DFT results

Ag$_{2}$InBSe$_{4}$ [I$\bar{4}$] by PET-OMat-S (machine-learned potential) -> frequency of the lowest Γ-point optical mode (negative values denote imaginary frequencies) 27.08 cm^-1
Ag$_{2}$Al$_{2}$SSe$_{3}$ [C2] by DFT-PBEsol -> frequency of the lowest Γ-point optical mode (negative values denote imaginary frequencies) 23.48 cm^-1
Hf$_{4}$IrAu [P4/mmm], +2% uniaxial strain parallel to [001] by DFT-r2SCAN -> frequency of the lowest Γ-point optical mode (negative values denote imaginary frequencies) 63.06 cm^-1
InAl$_{2}$NAs$_{2}$ [Imm2], under biaxial strain of -1.5% in the (100) plane by PET-OMat-S (machine-learned potential) -> frequency of the lowest Γ-point optical mode (negative values denote imaginary frequencies) 96.93 cm^-1
ordered Cs$_{2}$S$_{0.5}$Se$_{0.5}$ [R$\bar{3}$m] by PET-OMAD-S (machine-learned potential) -> frequency of the lowest Γ-point optical mode (negative values denote imaginary frequencies) 26.57 cm^-1
Cu3Ti-type Cu$_{3}$Sn, under biaxial strain of +0.8% in the (001) plane by SevenNet-l3i5 (machine-learned potential) -> frequency of the lowest Γ-point optical mode (negative values denote imaginary frequencies) 75.11 cm^-1
Hf$_{2}$RuN$_{3}$ [I4/mmm] by DFT-PBEsol -> frequency of the lowest Γ-point optical mode (negative values denote imaginary frequencies) 43.76 cm^-1
EuAgSeF [P4/nmm], +1% uniaxial strain along [110] by DFT-r2SCAN -> frequency of the lowest Γ-point optical mode (negative values denote imaginary frequencies) 40.98 cm^-1
4H-Ge [P63/mmc] by DFT-HSE06 -> frequency of the lowest Γ-point optical mode (negative values denote imaginary frequencies) 52.54 cm^-1
Ti$_{4}$ZnInO$_{2}$ [P$\bar{6}$m2], under biaxial strain of +1.2% in the (10$\bar{1}$0) plane by DFT-r2SCAN -> frequency of the lowest Γ-point optical mode (negative values denote imaginary frequencies) 69.70 cm^-1
PtZn$_{2}$ [P$\bar{3}$m1], same cell size and shape as PtAu$_{2}$ by DFT-PBEsol -> frequency of the lowest Γ-point optical mode (negative values denote imaginary frequencies) 55.78 cm^-1
MgCdZn2O4 [I-42m] by PET-MAD-S 1.6+D3(BJ) (machine-learned potential) -> frequency of the lowest Γ-point optical mode (negative values denote imaginary frequencies) 115.9 cm^-1, average lattice thermal conductivity at room temperature 16.22 W/(m·K), κ$_{L}$ (⊥ c, 300 K) 17.43 W/(m·K), c-axis κ$_{lat}$ at room temperature 13.79 W/(m·K), mean phonon thermal conductivity κ$_{ph}$ at room temperature, excluding phonon-isotope scattering 17.09 W/(m·K)
SrPdNi [Imma] by DFT-PBEsol -> frequency of the lowest Γ-point optical mode (negative values denote imaginary frequencies) 94.59 cm^-1
Sc4CoNi3 [P4/mmm] by DFT-PBEsol -> frequency of the lowest Γ-point optical mode (negative values denote imaginary frequencies) 78.65 cm^-1
MgBePb$_{2}$As$_{4}$ [I$\bar{4}$] by DFT-r2SCAN -> frequency of the lowest Γ-point optical mode (negative values denote imaginary frequencies) 52.52 cm^-1
Zr$_{2}$MoPd [P4/mmm] by DFT-r2SCAN -> frequency of the lowest Γ-point optical mode (negative values denote imaginary frequencies) 92.64 cm^-1